DFT results

| formula | space group | system | theory | remark | result | expt. |
|---|---|---|---|---|---|---|
| Lu3Ga5O12 | Ia-3d | Mg on Lu's site, in the growth that favours it most | r2SCAN with HSE06 band edges | further charges may be stable | formation energy with Fermi level in mid gap 1.18 eV | - |
| tantalum triselenide (TaSe3) | P2_1/m | - | r2SCAN+SOC | The undoped crystal's own electrons and holes change the coefficient by 10 μV/K or more up to 10²⁰ per cm³ at 300 K, up to 10²¹ at 600 K and up to 10²¹ at 900 K, and the second set's often at heavier doping and lower temperature too. Those values hang on the overlap, and on giving electrons and holes the same relaxation time. r2SCAN can close a real gap. HSE06 gives these bands no gap | undoped Seebeck coefficient (300 K) 31 μV/K; undoped Seebeck coefficient (600 K) 24 μV/K; undoped Seebeck coefficient (900 K) 15 μV/K | - |
| Ba3MnTa4O15 | P4/mbm | - | r2SCAN+U | - | electron effective mass 0.63 electron masses | - |
| CaMnTeO6 | P-31c | - | r2SCAN+U | without LO-TO splitting | highest zone-center phonon 721 cm⁻¹ | - |
| Ga5N3Sb2 | R3m | - | DFT-r2SCAN | - | lowest optical phonon at the zone centre (negative if imaginary) -28.99 cm⁻¹ | - |
| NaGa2PaI8 | P2/m | - | r2SCAN+rVV10 | - | volume 40.6 Å³ per atom | - |
| Na4Li5(BO3)3 | C2/c | at 300 K | DFT-r2SCAN | - | cubic forces at classical thermal displacements percent of harmonic 16; tunnelling percent of conductivity 46 | - |
| LaPt2Sb2 | P2_1/m | - | DFT-r2SCAN | - | resistivity times mean free path along worst axis 44.3 ×10⁻¹⁶ Ω m² | - |
| Li3AuS2 | Ibam | - | DFT-r2SCAN | - | highest polar longitudinal frequency 428 cm-1 | - |
| Ga2SbSe4 | P4/nnc | H at an interstitial site, in the growth limit that most favours this defect | r2SCAN+rVV10 with HSE06 band edges | - | formation energy with Fermi level in mid gap 1.51 eV | - |
| Sr3Cr2MoO9 | P-3m1 | - | DFT-r2SCAN | - | Neel temperature 257 K; mean field temperature 455 K; Curie Weiss temperature -584 K; magnon bandwidth 78 meV; fastest magnon speed 32 km/s; slowest magnon speed 26 km/s | - |
| a-Hf0.55Al0.21La0.18Lu0.06O1.775 | - | - | r2SCAN+rVV10 | a learned potential made the glass | density 7.699 g/cm³; Young's modulus 126.789 GPa; mean coordination of the cations 6.056; mean bond length 2.152 Å; formation energy -3.660 eV/atom | - |
| TaNbRu2Cu4 | Pmm2 | +1% uniaxial strain along [001] | PET-OMAD-S (machine-learned potential) | - | volume 13.5 Å³ per atom | - |
| cubic antiperovskite Na3OCl | - | vacancy on the O sublattice, in the growth limit that most favours this defect | r2SCAN with HSE06 band edges | further charges may be stable | formation energy with Fermi level at valence band top (charge +2) -3.28 eV; formation energy with Fermi level at valence band top (charge +1) -1.44 eV; formation energy with Fermi level at valence band top (charge 0) 1.34 eV | - |
| Sr3Pd4Sn2 | C2/m | - | DFT-r2SCAN | - | permittivity at 633 nm (ε1) -5.2; permittivity at 633 nm (ε2) 9.3 | - |
| TiOsPb | Cmcm | - | DFT-PBEsol | - | formation energy 0.28 eV per atom | - |
| TiPtSi | F-43m | - | DFT-r2SCAN | - | static dielectric constant 21.5 | - |
| La2IrO6 | P21/c | - | DFT-r2SCAN | without scattering by spins | lattice thermal conductivity along a at 300 K by the Boltzmann equation in r2SCAN 2.78 W/(m K); lattice thermal conductivity along b at 300 K by the Boltzmann equation in r2SCAN 3.58 W/(m K); lattice thermal conductivity along c at 300 K by the Boltzmann equation in r2SCAN 2.86 W/(m K); mean lattice thermal conductivity with one isotope of each element at 300 K by the Boltzmann equation in r2SCAN 3.07 W/(m K); lattice thermal conductivity in its best direction at 300 K by the Boltzmann equation in r2SCAN 3.58 W/(m K) | - |
| Rb2LaBiSe4 | P2/m | at 1 gigapascals | DFT-r2SCAN | - | bulk modulus 40 GPa | - |
| 2H-MoTe2 | P63/mmc | Te vacancy | DFT-HSE06 | - | zero phonon line (hole capture at charge -1) 0.63 eV; relaxation energy (hole capture at charge -1) 0.10 eV; mean phonon energy (hole capture at charge -1) 18 meV; lower bound on the Huang Rhys factor (hole capture at charge -1) 5.5; classical barrier to nonradiative capture (hole capture at charge -1) 0.75 eV; emission peak if radiative (hole capture at charge -1) 0.54 eV | - |
| Gd on CdZnTe2(001) | - | - | r2SCAN with HSE06 band edges | this method failed a lab check: a barrier's change between two contacts on one III–V crystal; this method failed a lab check: a barrier's change between two nitrides or other such compounds on Si or Ge; 4f levels left out | electron barrier 0.38 eV; hole barrier 1.10 eV | - |
| TmAu2 | I4/mmm | - | DFT-PBEsol | - | formation energy -0.76 eV per atom | - |
| Ba2Mg3H10 | C2/m | at 300 K | DFT-r2SCAN | - | cubic forces at classical thermal displacements percent of harmonic 21; four phonon percent of heat carrying phonons scattering 8; tunnelling percent of conductivity 8 | - |
| wurtzite magnesium sulfide | P6_3mc | - | DFT-r2SCAN | - | strongest infrared line 340 cm-1; strongest infrared line's intensity 499 km/mol; total infrared intensity 768 km/mol; highest polar longitudinal frequency 436 cm-1 | MgS (NaCl type, Fm-3m): zone-centre LO phonon = 430 cm⁻¹ |
| K2PrCl5 | Pnma | - | r2SCAN+rVV10 | - | hole mass (along a) 1.6 m_e; hole mass (along c) 43 m_e; hole mass (along b) 49 m_e | - |
| Al4GeO8 | C2/m | Mg atom occupying an Al lattice site, 4i site at (0.24, 0, 0.64), under the growth conditions most favorable for the defect | r2SCAN with HSE06 band edges | further charges may be stable | formation energy with Fermi level at valence band top (charge 0) 1.59 eV; formation energy with Fermi level at valence band top (charge -1) 3.29 eV | - |
| C19H13N | P-1 | - | r2SCAN+rVV10 | - | electron density of states mass 2.8 m_e; effective density of conduction states at 300 K 1.2e+20 per cm³; distance to the next conduction band 0.09 eV; hole mass 2.7 m_e; hole density of states mass 3.7 m_e; effective density of valence states at 300 K 1.8e+20 per cm³ | - |
| iron(II) oxide (FeO) | P2_1/c | - | a test of r2SCAN's magnetic order (no splitting calculated) | - | mean altermagnetic splitting in HSE06 0.000 eV | - |
| Ca2Au5Al2 | P4/mmm | - | DFT-PBEsol | - | formation energy -0.59 eV per atom | - |
| C13H10Cl2N2O | P-1 | - | r2SCAN+rVV10 | - | nearest neighbours (H–N) 1.02 Å; nearest neighbours (C–H) 1.08 Å; nearest neighbours (C–N) 1.16 Å; nearest neighbours (C–O) 1.23 Å; nearest neighbours (C–C) 1.38 Å; nearest neighbours (C–Cl) 1.72 Å | - |
| (001) SrPdPtBi2 surface | P2_1/m | terminated by half a plane of Sr over Bi | r2SCAN+rVV10 | - | work function 2.30 eV | - |
| B20 manganese monosilicide | - | neutral vacancy on the Mn sublattice, Mn-rich chemical potentials | DFT-r2SCAN | - | unrelaxed formation energy 2.19 eV; change of net moment -3.1 μB | - |